First-principles data

Formula, Symmetry, Case, Method, Remark, Result
TaAuAl, P-62m, -, r2SCAN, -, atomic volume 16.8 Å³ per atom
Ba3GaAs, C2/m, -, r2SCAN+rVV10, -, μ_Ga 0.07 Bohr magnetons
LiNaS, P4/nmm, -, r2SCAN, -, density of states effective mass for electrons 0.34 m0; NC (300 K) 5e+18 cm^-3; energy separation to the next conduction band 0.48 eV; effective hole mass 1.2 m0; effective hole mass for density of states calculations 4.4 m0; effective DOS Nv (T = 300 K) 2.3e+20 cm^-3
GaPt, P2₁3, "(210) surface plane, GaPt termination above GaPt and GaPt", r2SCAN, -, surface formation energy 1.30 J m-2
C₁₂H₁₁NO₇, P-1, -, r2SCAN with spin–orbit coupling, -, spin-orbit-induced spin splitting in the valence band 0.00 meV; coefficient α of the SOC-induced valence-band spin splitting 0.00 eV Å; spin-splitting energy ΔE (CB) 0.00 meV; conduction-band spin-splitting coefficient α 0.00 eV Å
RhRuScGe, F-43m, -, r2SCAN, -, g(EF) 0.10 per eV per atom
AuSr₂Ge₂, C2/m, -, r2SCAN, -, R at λ = 450 nm 47 %; R at λ = 550 nm 42 %; R at λ = 633 nm 39 %; R at λ = 650 nm 39 %
FeV₂, P-3m1, external pressure of 2.5 GPa, LDA, -, atomic volume 11.3 Å³ per atom
Be₂BaAs₂, I4/mmm, -, r2SCAN, -, E_hull 0.0 meV per atom; crystal binding energy relative to isolated atoms 3.85 eV/atom; ρ 5.12 g/cc
CdKCsF₄, I4mm, -, r2SCAN, -, fluorine 2p occupation number per atom 5.8; mean energy of the filled fluorine 2p states measured from the valence band edge -1.56 eV
PtRu₄Ti, F-43m, -, r2SCAN, -, atomic volume 14.9 Å³ per atom
Pt₂BaAs₂, P2₁/m, -, r2SCAN, -, imaginary dielectric function ε2 (interband only) at 3 eV 9.3; imaginary dielectric function ε2 (interband only) at 5 eV 8.0
Pb₂O₃, P2₁/c, temperature: 300 K, r2SCAN, -, lattice thermal conductivity 2.0 W/(m·K); lattice contribution to thermal conductivity in the isotopically pure limit 2.0 W/(m·K); lattice thermal conductivity at a grain size of 100 nm 1.6 W/(m·K); lattice component of thermal diffusivity 0.87 mm²/s; isochoric heat capacity Cv 2.28 MJ/(m³ K); mode-heat-capacity-weighted average anharmonic linewidth as a percentage of frequency 3.6
ZnNa₂SiO₄, Pna2₁, -, r2SCAN, -, largest component of the Pockels tensor 1.28 pm/V; largest EO figure of merit n³r 5.41 pm/V; maximum electro-optic figure of merit n³r/ε (ε along the field) 0.63 pm/V
HgTl₂S₂, P-1, -, r2SCAN, -, magnetic moment per atom 0.00 μB/atom
EuB6, Pm-3m, -, PBE, -, Eu spin moment 6.67 Bohr magnetons
a-Al₂O₃ with a V₃Ni metal gate, -, -, r2SCAN, a learned potential made the glass, work function of the separated electrode 3.98 eV; unrelaxed work of adhesion 2.65 J m-2
SnTi₂ZrS₈, P3m1, -, SCAN0, -, calculated band gap 2.12 eV
Rb4SrU3S12, Im-3m, -, r2SCAN+rVV10, -, CBM effective mass 5.10 m0
K₂BP₂O₈, I-42d, -, r2SCAN, -, closest B–O contact distance 1.46 Å; closest P–O contact distance 1.51 Å; closest K–O contact distance 2.77 Å
Y4AgBiS8, R3m, -, r2SCAN+rVV10, -, lattice vibrational free energy at 50 K 33 meV per atom; lattice vibrational free energy at 100 K 29 meV per atom; lattice vibrational free energy at 200 K 9 meV per atom; lattice vibrational free energy at 298 K -21 meV per atom; lattice vibrational free energy at 600 K -155 meV per atom; lattice vibrational free energy at 1000 K -391 meV per atom
Cr₃CoNa₄O₈, C2/m, -, r2SCAN+U, -, magnetic moment per atom 0.19 μB/atom
BeSeO3·H2O, P212121, "C on O's site, site 4a at 0.21 0.83 0.88", HSE06, -, (+3/+4) charge transition level above the VBM 0.71 eV; (+3/+4) charge transition level below the CBM 5.87 eV; (+2/+3) charge transition level above the VBM 0.75 eV; (+2/+3) charge transition level below the CBM 5.83 eV; (+1/+2) charge transition level above the VBM 1.75 eV; (+1/+2) charge transition level below the CBM 4.82 eV
orthorhombic ZnSiN2, Pna21, -, RPBE, -, calculated minimum vertical gap between the valence and conduction bands 3.36 eV